Computed values

Cu₇V₆O₁₉ (P1̄, No. 2) by r2SCAN+U → volume of the unit cell (Z = 2) 673.9 Å³
SrBiCuS₃ (Cmcm, No. 63) by r2SCAN → unit-cell volume (24 atoms) 545.6 Å³, volume per atom 22.73 Å³
ZrNbGa (P4/nmm) by PBEsol → unit cell volume 110.5 Å³, number of formula units Z 2
Fe3(BO3)2 (Pnnm) by HSE06 → conventional cell volume (22 atoms) 217.4 Å³, volume per atom 9.880 Å³
CsInI₂ (R3̄m, No. 166) by mBEEF → unit cell volume (hexagonal axes) 634.2 Å³, number of formula units Z 3
NiSi3P4 (I-42m) by r2SCAN → unit cell volume (Z = 2) 277.1 Å³
orthorhombic Sb₂Se₃ (Pnma, No. 62) by LDA → unit cell volume 512.0 Å³, number of formula units Z 4, volume per atom 25.60 Å³
Sc₃Pd₂Ru (P4/mmm, No. 123) by r2SCAN+rVV10 → unit cell volume 102.6 Å³, number of formula units Z 1
ZnCd₄Se₄S (I4̄, No. 82) by PET-MAD-S 1.6 (machine-learned potential) → unit-cell volume 535.5 Å³, number of formula units Z 2
CoRh2SeS3 (R-3m) by SevenNet-0 (machine-learned potential) → cell volume (hexagonal axes, Z = 6) 712.0 Å³
Tl₂HfS₃ (P2₁/m, No. 11) by r2SCAN+rVV10 → unit cell volume (12 atoms) 301.0 Å³
CrCdO₂ (R3̄m, No. 166) by r2SCAN → unit cell volume (hexagonal axes) 153.2 Å³, number of atoms in the cell 12, volume per atom 12.76 Å³
HfSe (P63/mmc) by r2SCAN → unit cell volume (Z = 2) 76.39 Å³
Cu2HgGeSeTe3 (Cm) by N12 → unit cell volume 432.0 Å³, number of atoms in the cell 16, volume per atom 27.00 Å³
MnFeAuC (P2/m, No. 10) by HSE12 (remark: doubtful) → conventional cell volume 104.8 Å³, number of formula units Z 2
KRuO₃ (R3̄, No. 148) by r2SCAN → volume of the conventional unit cell (hexagonal axes, 30 atoms) 436.5 Å³
CaMgIn₂ (Fm3̄m, No. 225) by optPBE-vdW → unit cell volume 414.8 Å³, number of atoms in the cell 16, volume per atom 25.93 Å³
HfBH (R-3m) by PBEsol → unit cell volume (hexagonal axes) 164.0 Å³, number of formula units Z 6
CdZrCu₄ (F4̄3m, No. 216) by BLYP → unit-cell volume (Z = 4) 364.5 Å³
Sc8AsP5Te2 (Immm) by SevenNet-l3i5 (machine-learned potential) → unit-cell volume (Z = 2) 659.4 Å³
Pb2TiSnO6 (P4mm) by r2SCANh → unit-cell volume (Z = 1) 131.4 Å³
wilkmanite (Ni₃Se₄) by r2SCAN+rVV10 → unit cell volume (Z = 2) 233.5 Å³
In₃GaH₁₂ (R3̄m, No. 166) by PBEsol+D3 → cell volume V (hexagonal axes, 48 atoms) 735.1 Å³
Co₃NiAl₂Si₄ (P3m1, No. 156) by r2SCAN → unit cell volume (Z = 1) 121.1 Å³, volume per atom 12.11 Å³
2H-CuGaO₂ by PET-OMAD-S (machine-learned potential) → unit cell volume (8 atoms) 87.27 Å³, volume per atom 10.91 Å³
Hf₅Co₂ (C2/c, No. 15) by r2SCAN → volume of the unit cell (28 atoms) 530.9 Å³
Co₂TiRuSi₈ (Pmm2, No. 25) by r2SCAN → cell volume 167.6 Å³, number of formula units Z 1, volume per atom 13.97 Å³
In2BSbAs2 (Imm2) by PBEsol → volume of the unit cell (12 atoms) 291.2 Å³, volume per atom 24.27 Å³
hcp Hf (P6₃/mmc, No. 194) by PBE → unit cell volume 45.08 Å³, number of atoms in the cell 2
C₂₆H₁₈Mn₄N₂₀O₁₀ (P1̄, No. 2) by r2SCAN+rVV10 → cell volume (Z = 1) 797.2 Å³
Ba₂MnNiO₆ (P4/mmm, No. 123) by PET-OMat-S (machine-learned potential) → volume of the unit cell 131.8 Å³, number of formula units Z 1
rhombohedral ErOF by PET-OMat-S+D3(BJ) (machine-learned potential) → volume of the conventional unit cell (hexagonal axes, Z = 6) 229.3 Å³